DFT results

According to r2SCAN, the (100) BaSrSn surface in Pnma, No. 62 (outermost layer Ba, subsurface Sr) has an outward relaxation of surface Ba atoms relative to the slab center of -0.32 Å.
At the r²SCAN+U level, the (011) Ba$_2$CrO$_4$ surface in P2$_1$/c, No. 14 (outermost layer O, subsurface O and Ba) shows an outward relaxation of surface O atoms relative to the slab center of -0.19 Å.